crystal; space group; system; experimental value; functional; remark; result
Na2Sn(OH)6; R-3; n-type carriers; -; HSE06+SOC; -; "Seebeck coefficient S at room temperature and doping concentration 1e+18 cm⁻³ -391 μV K⁻¹; Seebeck coefficient S at room temperature and doping concentration 1e+19 cm⁻³ -202 μV K⁻¹; Seebeck coefficient S at room temperature and doping concentration 1e+20 cm⁻³ -63 μV K⁻¹"
La2Ir3PtSb4; P-4m2; -; -; DFT-r2SCAN; -; "n(La 5d) per atom summed over filled states 2.2; band center ε_5d − EF of occupied La states -2.62 eV; n(La 4f) per atom summed over filled states 0.2; band center ε_4f − EF of occupied La states -1.82 eV; n(Ir 5d) per atom summed over filled states 8.2; band center ε_5d − EF of occupied Ir states -2.89 eV"
Mn3ZnC; Pm-3m; +2.4% biaxial strain in the (110) plane, other dimensions held; -; DFT-r2SCAN; -; lowest zone-centre optic mode frequency (negative when imaginary) 133.8 cm-1
Sn in place of Ga at the interface of Pt(001) on GaAs(001); -; 1.56×10¹⁴ per cm²; -; DFT-HSE06; "the reference site may not be converged; a lone dopant may differ; an idealized interface; the same calculation in r2SCAN failed its lab check on Si and Ge"; bulk-to-interface segregation energy ΔE_seg (GaAs bulk reference) -1.50 eV
BaIn3Bi2; C2/m; -; -; r2SCAN+rVV10; -; calculated Eg^SOC 0.00 eV
Ta2InB; P6_3/mmc; -; -; DFT-r2SCAN; -; electronic density of states at the Fermi level N(EF) 0.23 per eV per atom
SrPdZnSi2; I-4m2; -; -; DFT-r2SCAN; -; "unscreened intraband plasma energy 5.15 eV; smallest principal Drude plasma energy ħω_p 5.03 eV; lowest bulk plasmon energy 14.28 eV; solar absorptance αs (opaque) 47 %; daylight transmittance of a 10 nm film 37 %; hyperbolic window width 0.00 eV"
BaMoO4; P2_1/m; (001) slab, 7.5 Å slab; -; PET-MAD-S 1.6 (machine-learned potential); -; surface formation energy 0.34 J m-2
glassy Hf0.53Sr0.47O1.53; -; -; -; r2SCAN+rVV10; "a learned potential made the glass; this method failed its lab check; its conductivities tend to be low"; "Allen–Feldman thermal conductivity κAF at T = 100 K 0.378 W m⁻¹ K⁻¹; Allen–Feldman thermal conductivity κAF at T = 150 K 0.489 W m⁻¹ K⁻¹; Allen–Feldman thermal conductivity κAF at T = 200 K 0.567 W m⁻¹ K⁻¹; Allen–Feldman thermal conductivity κAF at T = 250 K 0.621 W m⁻¹ K⁻¹; Allen–Feldman thermal conductivity κAF at T = 400 K 0.704 W m⁻¹ K⁻¹; Allen–Feldman thermal conductivity κAF at T = 500 K 0.729 W m⁻¹ K⁻¹"
monoclinic ZrO2; P2_1/c; complex of an interstitial H atom and a Ca atom occupying a Zr lattice site; -; DFT-r2SCAN; the host may rearrange around Ca_Zr–H_i(+1); (-1/+1) transition level above the valence band 0.33 eV
Ni2Mn3O8; C2/m; (100) surface; -; r2SCAN+U+rVV10; -; "surface electron affinity (semilocal DFT) 3.99 eV; surface ionization energy (IE) calculated with a semilocal XC functional 5.83 eV"
K2CeMnO4; P2/c; -; -; r2SCAN+U; -; ΔHf -2.49 eV per atom
BaAu2ZnSn; I-4m2; -; -; DFT-r2SCAN; -; average volume per atom 24.7 Å3/atom
LaIrPdGe2; P4/nmm; -; -; DFT-r2SCAN; -; "reflection dip wavelength λ_dip 490 nm; reflectance at the local minimum of the reflection spectrum 34 %"
Fe2Pt8Ag; C2/m; -; -; DFT-r2SCAN; -; ΔHf -0.18 eV per atom
GeTe; P2_13; -; GeTe (R3m): refractive index 6; HSE06, on the structure from r2SCAN+rVV10, of the electrons alone, at long wavelengths; -; "optical birefringence from the HSE06 hybrid functional 0.000; HSE06 refractive index 5.795"